Simulation summary

When Ca4TlPbN2 [Amm2] is calculated with DFT (r2SCAN), the principal component of the electric field gradient at the thallium site is 18.6 ×10²¹ V/m², the Tl quadrupolar asymmetry parameter η$_Q$ is 0.37, the principal component of the electric field gradient at the lead site is 36.1 ×10²¹ V/m² and the Pb quadrupolar asymmetry parameter η$_Q$ is 0.22.
We ran DFT (r2SCAN) on MgTi5 [P-6m2] (at 10 GPa) and found that its a is 2.869 Å, its cell length c is 13.89 Å, its ρ is 4.421 g/cc and its average nearest-neighbour interatomic distance is 2.777 Å.
We ran DFT (r2SCAN) on ZrCaGeO$_5$ [P$\bar{1}$] (at T = 300 K) and found that its Λ$_{median}$ of heat-carrying phonons is 5.8 nm, its median v$_g$ (heat carriers) is 3.3 km/s and its median lifetime of the phonons responsible for heat conduction is 2.3 ps.
When 1L-BiOCl/1L-PtTe$_2$ is calculated with r2SCAN+rVV10 with HSE06 band edges (remark: unreliable, as it has next to no gap; this method failed a lab check: barrier for holes), the valence-band offset (PtTe$_2$ minus BiOCl) is 3.59 eV.
We ran DFT (r2SCAN) on Ni$_5$MgP$_3$ [Cmcm] and found that its first-neighbor distance r(Ni–P) is 2.12 Å and its first-neighbor distance r(Mg–Ni) is 2.90 Å.
We ran DFT (r2SCAN) on Ag2Zn8Ga [C2/m] and found that its formation energy is 0.0 eV per atom.
When CrEr$_2$S$_4$ [Pca2$_1$] is calculated with hybrid DFT (HSE06) (remark: 4f levels left out), the computed bandgap is 1.2 eV.
We ran DFT-PBEsol on GeSnSTe [P4/mmm] (pressure: 2 GPa) and found that its V/N is 24 Å³ per atom.